DFT results

PBEsol+DMFT predicts that ZnCo4Si3 (#146) (-2.4% (0001) biaxial strain, out-of-plane dimension fixed) has a γ of 25.656 mJ/(mol K²).

PBEsol+DMFT predicts that Al3Ni2Ta (#123) has a γ of 5.124 mJ/(mol K²).

PBEsol+DMFT predicts that IrCo6 (R-3m) has a γ of 96.32 mJ/(mol K²).

PBEsol+DMFT gives Zr2Ti2C3 (R-3m) a γ of 12.404 mJ/(mol K²).

PBEsol+DMFT predicts that PtCo (#129) has a γ of 42.10 mJ/(mol K²).

PBEsol+DMFT gives Ga4Fe4SiGe (#12) (remark: not the ground state; doubtful: the result may owe much to the strain of another method's geometry) a γ of 57.09 mJ/(mol K²).

PBEsol+DMFT gives V3HfS3Se5 (#156) a γ of 65.82 mJ/(mol K²).

PBEsol+DMFT gives vanadium aluminum carbide MAX phase (V2AlC) (#194) a γ of 7.220 mJ/(mol K²). In experiments on it, the Sommerfeld coefficient is 9.08 mJ/(mol K²) (MAX phase, low-temperature heat capacity).

PBEsol+DMFT predicts that Pt5Pd2Zn (I4/mmm) has a γ of 16.648 mJ/(mol K²).

PBEsol+DMFT predicts that PtCuMoTa (#47) has a γ of 11.108 mJ/(mol K²).

PBEsol+DMFT gives the (111) facet of Co3Si (#221) (11.9-Å-thick slab) a γ of 46.88 mJ/(mol K²).

PBEsol+DMFT predicts that MoMn2N (#160) ((11-20)-plane biaxial strain: +2%) has a γ of 26.468 mJ/(mol K²).

PBEsol+DMFT predicts that CoVSi2 (#129) has a γ of 7.856 mJ/(mol K²).

PBEsol+DMFT gives Zr2PtNi (Amm2) a γ of 5.404 mJ/(mol K²).

PBEsol+DMFT predicts that Mo4Ta3 (#160) has a γ of 8.365 mJ/(mol K²).

PBEsol+DMFT gives Y3Rh2NiIn3 (P-62m) a γ of 11.988 mJ/(mol K²).